With DFT (r2SCAN), we obtain for Chevrel-phase Mo3Te4 a net magnetic moment of 0.00 μB/formula unit.
With DFT (PBE), we obtain for Ta7N9 [P-6] a total magnetic moment of 0.00 μB per formula unit.
Calculations on Na3CdNi4O8 [C2/m, No. 12] with DFT (r2SCAN) (remark: the magnetic order is undecided) yield a magnetic moment of 0.14 μB/formula unit.
With LAK, we obtain for Ni2MnIn [Fm-3m] a magnetic moment of 5.53 μB per formula unit.
With DFT (r2SCAN), we obtain for Li3In [P4/mmm] a total magnetic moment per formula unit of 0.2 Bohr magnetons.
With r2SCAN+rVV10, we obtain for Ag2TeO2 [P-1, No. 2] a total magnetic moment of 0.00 μB per formula unit.
With DFT (r2SCAN), we obtain for Ga3AlO3 [C2/m] a net moment of 0.00 μB/formula unit.
With DFT (r2SCAN), we obtain for ZnAm6Si2S14 [P3, No. 143] a net moment per formula unit of 36.00 μB.
With DFT (r2SCAN), we obtain for ScPdSi [Pnma, No. 62] a net magnetic moment of 0.00 μB per formula unit.
Calculations on Ca2RhO4 [I4/mmm, No. 139] with LAK yield a net moment of 1.03 μB/formula unit.
With DFT (r2SCAN), we obtain for Li4MgN2 [R-3m, No. 166] a magnetic moment per formula unit of 0.00 μB.
Calculations on MgPd2Sn [Fm-3m, No. 225] with DFT (r2SCAN) yield a magnetic moment per formula unit of 0.00 μB.
Calculations on CrAl3 [I4/mmm, No. 139] with hybrid DFT (HSE06) yield a total magnetic moment of 0.00 μB per formula unit.
With r2SCAN+rVV10, we obtain for La3FeRu2Co6 [C2/m, No. 12] (remark: another spin order may be lower) a total spin moment per formula unit of 11.14 μB.
With DFT (r2SCAN), we obtain for Zr3FeCo8 [R3m] a total magnetic moment of 12.69 μB/formula unit.
Calculations on AuCl [Cmme, No. 67] with vdW-DF-cx yield a magnetic moment of 0.00 μB/formula unit.